First-principles data

r2SCAN + SOC run on calcium silver antimonide CaAgSb in Pnma, negative charge carriers (e⁻) (remark: The undoped crystal's own electrons and holes change the coefficient by 10 μV/K or more up to 10¹⁹ per cm³ at 300 K, up to 10¹⁹ at 600 K and up to 10²⁰ at 900 K, and the second set's often at heavier doping and lower temperature too. Those values, of which some even have their sign reversed, hang on the gap, and on giving electrons and holes the same relaxation time. r2SCAN usually makes a gap too narrow. HSE06 gives these bands a gap of 0.33 eV) finished: highest power factor over relaxation time (600 K) = 29 ×10¹⁰ W/(m K² s), highest power factor over relaxation time (900 K) = 55 ×10¹⁰ W/(m K² s)
HSE06 + SOC run on PtP₂O₆F₂ in P-3, negative charge carriers (e⁻) (remark: The electrons are so heavy that they may hop rather than move in bands, which the calculation assumes) finished: highest power factor over relaxation time (300 K) = 11 ×10¹⁰ W/(m K² s), highest power factor over relaxation time (600 K) = 9.9 ×10¹⁰ W/(m K² s), highest power factor over relaxation time (900 K) = 8.3 ×10¹⁰ W/(m K² s)